First-principles data

crystal	symmetry	method	result
monoclinic molybdenum difluoride dioxide (MoO$_2$F$_2$)	Cc	r²SCAN, of the electrons alone	refractive index 1.737; birefringence 0.089
cubic rubidium tellurate (Rb$_2$TeO$_4$)	Fd$\bar{3}$m	DFT (r2SCAN)	net magnetic moment 0.00 μB per atom